Calculated properties

* BaCu2(PO4)2·H2O [P2_12_12_1]: r2SCAN+U Néel point 7.7 K, T_MFA 22 K, TCW -23 K, magnon bandwidth 13 meV, maximum spin wave speed c_max 4.5 km s⁻¹
* MgPt3O6 (magnesium platinum oxide) [Cmmm], substitutional Cl impurity at the O site, 4j site at (0, 0.15, 0.5), in equilibrium with the host's decomposition products: r2SCAN with HSE06 band edges (remark: further charges may be stable) defect formation enthalpy with the Fermi energy at midgap 3.18 eV
* Ca2SnI6 [P-31m], at 300 K: r2SCAN+rVV10 upper cut-off frequency enclosing 50% of the integrated spectral thermal conductivity κ(ω) 28 cm-1, upper cut-off frequency enclosing 90% of the integrated spectral thermal conductivity κ(ω) 57 cm-1
* GaAl4P4As [I-4], neutral Ga vacancy, calculated in a cell of 40 atoms: HSEsol calculated maximum gap around the Fermi energy 1.133 eV, calculated highest occupied to lowest unoccupied eigenvalue gap 0.835 eV, total magnetization of the cell 3 μ_B, maximum site-projected spin moment 0.364 μ_B
* largely disordered AlSr on amorphous HfO2 with 7 O/nm² between them: r2SCAN with HSE06 band edges (remark: a learned potential made the glass; doubtful) p-type Schottky barrier 4.618 eV
* Hf2SnSe5Te [Cm], two-dimensional crystal, number of layers: 2: MS-PBEl (remark: doubtful: the smearing may have much effect on the result) E_vac − E_CBM 5.33 eV
* FeCoAl2 intermetallic [Fm-3m]: r²SCAN average DOS within approximately ±0.2 eV of the Fermi level 0.678 states/eV per atom, average vF 3.618 10⁵ m/s, polycrystalline shear modulus in the Voigt-Reuss-Hill approximation 142.2 GPa, Young's modulus E in the Hill approximation 344.4 GPa, C11 357.6 GPa, C12 119.5 GPa
* Ra3Am2O5Te [Pmmm]: r²SCAN hull distance 4 meV per atom, cohesive energy Ec 5.08 eV atom⁻¹, density 8.86 g cm⁻³, ΔHf (incl. SOC) -2.810 eV atom⁻¹